Calculated properties

- K2AcScSe4 in P2/m: MACE-MPA-0 (machine-learned potential) volume of the unit cell (8 atoms) 248.9 Å³, volume per atom 31.11 Å³
- Li4TaRh3O8 in R-3m: PET-OMat-S (machine-learned potential) unit cell volume (hexagonal axes) 481.4 Å³, number of atoms in the cell 48, volume per atom 10.03 Å³
- Pd3PtAl3Si in R3: DFT (r2SCAN) unit cell volume (hexagonal axes) 342.2 Å³, number of formula units Z 3
- Ca2Ir2Si in C2/c: DFT (r2SCAN) unit cell volume (Z = 4) 403.6 Å³
- LiZrPdAl in P-43m: mBEEF unit-cell volume 252.2 Å³, number of atoms in the cell 16
- La2PSe in R-3m: r2SCAN+rVV10 unit cell volume (hexagonal axes) 334.4 Å³, number of formula units Z 3, volume per atom 27.87 Å³
- K5AgTe3 in P-62m: SevenNet-l3i5 (machine-learned potential) conventional cell volume (9 atoms) 414.2 Å³, volume per atom 46.02 Å³
- TiAgCoCu in Pmmm: MACE-MPA-0 (machine-learned potential) (remark: doubtful: it relaxed to a cell whose proportions differ from the given one's by over 8%) unit-cell volume 56.05 Å³, number of formula units Z 1, volume per atom 14.01 Å³
- TiPt3Au2 in Cmmm: r2SCAN+SOC conventional cell volume (12 atoms) 189.5 Å³
- WMo3S3Se5 in P3m1: GFN1-xTB (tight binding) unit cell volume 226.6 Å³, number of formula units Z 1, volume per atom 18.88 Å³
- GeC4 in I41/a: DFT (r2SCAN) unit-cell volume 156.8 Å³, number of formula units Z 4, volume per atom 7.840 Å³
- MoO2 in Pbcn: r2SCAN+U cell volume (12 atoms) 138.5 Å³